Simulation summary

## W₂Ti₂S₃Se₅ (space group P3m1, trigonal)
GFN1-xTB (tight binding) results
unit-cell volume: 215.0 Å³
number of formula units Z: 1

## Hg₃Te₂Se (space group Pm, monoclinic)
PET-OMat-S+D3(BJ) (machine-learned potential) results
unit-cell volume: 398.7 Å³
number of atoms in the cell: 12

## D03 Fe₃Ga
vdW-DF2 results
unit-cell volume: 205.3 Å³
number of atoms in the cell: 16

## Ag2MgSnS4 (space group P-42m)
r²SCAN results
unit-cell volume: 191.0 Å³
number of atoms in the cell: 8

## niobium ruthenium arsenide (NbRuAs) (space group P6̄2m, hexagonal)
r²SCAN results
unit-cell volume (Z = 3): 138.3 Å³

## SbTaO₄ (space group Cmc2₁, orthorhombic)
MS0 results
unit-cell volume: 335.0 Å³
number of atoms in the cell: 24

## ordered Zn₀.₂₅Cd₀.₅Hg₀.₂₅S (space group I4̄2m, tetragonal)
r²SCAN results
unit-cell volume (16 atoms): 383.5 Å³

## C₁₂H₁₁BrN₂O (space group P1̄, triclinic)
r2SCAN+rVV10 results
unit-cell volume (Z = 2): 545.9 Å³

## PbLa2Se4 (space group I-42d)
r2SCAN+rVV10 results
unit-cell volume (Z = 4): 755.7 Å³
volume per atom: 26.99 Å³

## orthorhombic perovskite magnesium titanate (space group Pnma, orthorhombic)
r2SCAN+SOC results
unit-cell volume: 196.7 Å³
number of formula units Z: 4

## AlB3P2As2 (space group Cmm2)
GFN1-xTB (tight binding) results
unit-cell volume: 235.1 Å³
number of atoms in the cell: 16

## B2 PdIn
r²SCAN results
unit-cell volume: 34.99 Å³
number of formula units Z: 1

## FeVO2(OH)2 (space group Pm)
r2SCAN+U results
unit-cell volume: 66.56 Å³
number of atoms in the cell: 8

## Re₂Te₃S (space group P1̄, triclinic)
r2SCAN+rVV10 results
unit-cell volume: 290.9 Å³
number of formula units Z: 2

## Cs-K compound CsK₃ (space group P4/mmm, tetragonal)
PET-MAD-S 1.6 (machine-learned potential) results
unit-cell volume: 336.1 Å³
number of formula units Z: 1
volume per atom: 84.01 Å³

## SnZn2O3 (space group C2)
SevenNet-l3i5 (machine-learned potential) results
unit-cell volume: 348.7 Å³
number of formula units Z: 4